Computed values

| formula | symmetry | case | measured | theory | remark | formation energy [eV/atom] |
|---|---|---|---|---|---|---|
| SrAsH | R3m | - | - | r²SCAN | - | -0.88 |
| uranium trisilicide (USi₃) | Pm-3m | - | formation enthalpy = -31.6 kcal/mol (298 K) | PBEsol | - | -0.44 |
| MgIr₅ | R32 | - | - | r²SCAN | - | -0.10 |
| Hf₅In₃ | P4/mmm | - | - | BEEF-vdW | doubtful: it includes the strain energy of another functional's geometry | -0.12 |
| CdZn₂O₃ | Cmc2₁ | - | - | r2SCAN+rVV10 | - | -1.49 |
| Sr₃Ga₄Si₂ | C2/m | - | - | r²SCAN | - | -0.59 |
| chalcopyrite magnesium silicon arsenide | - | - | - | r2SCANh | - | -0.44 |
| SrLaAg₂ | P4/mmm | - | - | r²SCAN | - | -0.26 |
| H2Pb2Se2BrCl | Cm | - | - | rVV10 | - | -0.58 |
| Ti₂V₃C₄ | C2/m | - | - | BLYP | doubtful: it includes the strain energy of another functional's geometry | -0.70 |
| MgBi₂ | R3m | no spin | - | r2SCAN+rVV10 | - | -0.10 |
| BaSrMgS₃ | Pnma | - | - | r2SCAN+rVV10 | - | -2.17 |
| Ag₂Au₂Zn₇ | C2/m | - | - | r²SCAN | - | -0.11 |
| Ba₅Nb₄O₁₅ | P-3m1 | - | - | rVV10 | - | -3.17 |
| margarosanite (Ca₂PbSi₃O₉) | - | - | - | r2SCAN+rVV10 | - | -3.02 |
| RuGeSi | P4/nmm | - | - | mBEEF | doubtful: it includes the strain energy of another functional's geometry | -0.31 |